Computed values

With PBEsol, we obtain for cubic intermetallic DyPtBi (No. 216) a cell volume V (Z = 4) of 295.8 Å³.
With SCAN, we obtain for rhombohedral thallium gallium telluride (TlGaTe2) (No. 166) a unit cell volume (hexagonal axes, Z = 3) of 345.4 Å³ and a volume per atom of 28.79 Å³.
With OFR2, we obtain for B2 CoSi a volume of the unit cell (2 atoms) of 20.85 Å³ and a volume per atom of 10.42 Å³.
With PBEsol, we obtain for Cd4SeTe3 (P4/mmm) a cell volume V of 207.1 Å³ and a number of formula units Z of 1.
With PET-MAD-S 1.6+D3(BJ) (machine-learned potential), we obtain for rhombohedral aluminum selenide (AlSe) (No. 160) a unit cell volume (hexagonal axes) of 298.9 Å³ and a number of atoms in the cell of 12.
Calculations on rhombohedral GeSb2Se4 (No. 160) with r²SCAN+rVV10 yield a unit cell volume (hexagonal axes) of 544.5 Å³ and a number of formula units Z of 3.
Calculations on rhombohedral calcium tin bismuth oxide (Ca2SnBiO6) (No. 146) with r2SCAN yield a volume of the unit cell (hexagonal axes, Z = 3) of 418.9 Å³.
With PET-MAD-S 1.6 (machine-learned potential), we obtain for Mg2SSe (P4/mmm) a unit cell volume of 76.43 Å³ and a number of formula units Z of 1.
With r2SCAN, we obtain for CaRuPtSi2 (I-4m2) a unit-cell volume of 168.5 Å³ and a number of atoms in the cell of 10.
With r²SCAN+rVV10, we obtain for monoclinic thallium indium chloride (TlInCl2) (No. 4) a cell volume of 238.7 Å³ and a number of formula units Z of 2.
With PBE, we obtain for monoclinic GeSnO4 (No. 4) a volume of the unit cell of 235.9 Å³ and a number of atoms in the cell of 12.
Calculations on tetragonal CdCrSi4O10 (No. 130) with r2SCAN yield a unit cell volume (Z = 4) of 814.6 Å³.
Calculations on Zn2PtBr8 (C2/m) with r²SCAN+rVV10 yield a unit cell volume (22 atoms) of 629.6 Å³ and a volume per atom of 28.62 Å³.
Calculations on cubic WSi3C4 (No. 215) with PET-OMat-S (machine-learned potential) yield a volume of the conventional unit cell (8 atoms) of 90.55 Å³.
Calculations on tetragonal scandium molybdenum germanide (Sc2MoGe2) (No. 127) with r2SCAN yield a volume of the conventional unit cell (Z = 2) of 180.1 Å³ and a volume per atom of 18.01 Å³.
Calculations on orthorhombic platinum palladium silicide (PtPdSi2) (No. 31) with WC yield a cell volume of 119.3 Å³ and a number of formula units Z of 2.